According to r2SCAN+U, Co2O3 (space group Pbca) (at 600 kelvin) has a frequency below which heat is carried (50%) of 135 cm-1 and a frequency below which heat is carried (90%) of 248 cm-1.
As measured, BeLiAs (P4/nmm) has a density of 3.41 g/cm³ (ZrSiS type, single crystal). At the r²SCAN level, BeLiAs (space group P4/nmm) shows an energy above hull of 0.0 meV/atom, a cohesive energy of 3.33 eV/atom and a density of 3.49 g/cm³.
According to r2SCAN + spin-orbit coupling, p-type transport in Pd3P2S8 (space group P-3m1) has a highest power factor over relaxation time (300 K) of 5.7 ×10¹⁰ W/(m K² s), a highest power factor over relaxation time (600 K) of 13 ×10¹⁰ W/(m K² s) and a highest power factor over relaxation time (900 K) of 18 ×10¹⁰ W/(m K² s).
At the r²SCAN level, Co2USi2 (space group I4/mmm) shows a mean Bader charge (U) of 1.60 e, a mean Bader charge (Co) of -0.56 e and a mean Bader charge (Si) of -0.24 e.
At the HSE level, ScLuH4F2 (space group I4/mmm) shows an energy of formation of -1.61 eV/atom.
At the GGA-PBEsol level, AgBaSb (space group P63/mmc) shows an energy of formation of -0.79 eV/atom.
At the PET-OMat-S+D3(BJ) (machine-learned potential) level, MnMg2Se3 (space group Imm2) (remark: not the ground state; without LO-TO splitting) shows a top optical phonon of 293 cm-1.
According to r2SCAN+rVV10, a neutral Mo vacancy in hexagonal MoTe2 (under molybdenum-rich conditions) has a unrelaxed formation energy of 4.16 eV and a change of net moment of 4 μB.
At the HSE06 + spin-orbit coupling level, p-type transport in HPC-Bi2O3 shows a Seebeck coefficient at 900 K (doping 1e+18 per cm³) of 741 μV/K, a Seebeck coefficient at 900 K (doping 1e+19 per cm³) of 542 μV/K, a Seebeck coefficient at 900 K (doping 1e+20 per cm³) of 344 μV/K and a Seebeck coefficient at 900 K (doping 1e+21 per cm³) of 143 μV/K.
According to r2SCAN+U, the (110) surface of Fe2(OH)3Cl (space group C2/m) (ending in half a plane of Fe over H) has a filled surface states above valence top of 0.49 eV, an empty surface states below conduction bottom of 0.94 eV and a tensile surface stress averaged over directions of 0.0 N/m.
According to r2SCAN+rVV10, hexagonal Mg (0001) on cubic ScAs (100) has a work of separation of 1.11 J/m², a shortest distance across of 2.76 Å and a contact potential of -0.49 eV.
According to GGA-PBEsol, Pb at the Al position (site 3 of 5) in Al5Ga2Sb7 (space group R3m) (with 6.67% lead) (remark: doubtful) has a net spin moment of the cell of 0.364 μB and a largest spin moment on one atom of 0.035 μB.